compound, space group, functional, result
SrPbZn2O2S2, "P3m1, #156", rev-vdW-DF2, unit-cell volume (8 atoms) 159.0 Å³
Hf3PtGa5, "P-62m, #189", DFT-r2SCAN, volume of the unit cell 152.9 Å³; number of atoms in the cell 9
Bi3O5, C2/m, r2SCAN+rVV10, volume of the conventional unit cell (Z = 2) 253.8 Å³
Y4PAsSb2, P2/m, DFT-r2SCAN, unit cell volume 213.7 Å³; number of formula units Z 1
Zr3CN2, "I4/mmm, #139", DFT-r2SCAN, cell volume V 148.8 Å³; number of atoms in the cell 12
TlBiTe2, "R-3m, #166", optB88-vdW, unit cell volume (hexagonal axes) 430.2 Å³; number of formula units Z 3
Ga3NPSb, "P3m1, #156", DFT-r2SCAN, volume of the unit cell 118.6 Å³; number of formula units Z 1
Cs2W3O9(TeO3), P63, r2SCAN+D3, volume of the unit cell (36 atoms) 575.6 Å³